We ran r2SCAN meta-GGA on half-Heusler HfIrSb (temperature: 600 K) and found that its cutoff frequency for 50% of the phonon heat transport in 100 nm grains is 93 1/cm and its cutoff frequency for 90% of the phonon heat transport in 100 nm grains is 148 1/cm.

When Ga2S2Te (I4_1md) (+3% strain along [100], no Poisson relaxation) is calculated with DFT (PBEsol), the lowest zone-center optical phonon frequency (negative if imaginary) is 43.12 1/cm, the average high-frequency dielectric constant is 6.639 and the long-wavelength refractive index n_∞ averaged over polarisation directions is 2.576.

When EuYRh2B2N2 (P4mm) is calculated with r2SCAN meta-GGA, the average Bader charge of Eu is 1.57 e, the average Bader charge of Y is 1.97 e, the average Bader charge of Rh is -0.53 e, the average Bader charge of B is 0.82 e and the average Bader charge of N is -2.06 e.

When YZrGe2 (Pmn2_1) is calculated with r²SCAN+rVV10, the mean energy for a set of vacant lattice sites is 1.99 eV.

We ran r2SCAN meta-GGA on YNiGe3 (Cmmm) and found that its resistivity ρ_a at T = 300 K is 19 uOhm cm, its ρ_b(300 K) is 88 uOhm cm and its ρ (I ∥ c) at 300 K is 24 uOhm cm.

When the Mössbauer signal from 193Ir nuclei in NiIrTe6 (R-3) is calculated with r2SCAN meta-GGA, the δ(Ir) relative to metallic Ir is -0.63 mm/s.

When Ti3PoCl7 (P3m1) is calculated with r²SCAN+U+rVV10, the net magnetization is 0.27 μB per atom.

We ran r2SCAN meta-GGA on marcasite-type CuSe2 and found that its absorption cross section per unit volume of a small sphere in water from 400 to 700 nm is 19 μm²/μm³ and its absorption cross section per unit volume of a small sphere in water from 700 to 1350 nm is 16 μm²/μm³.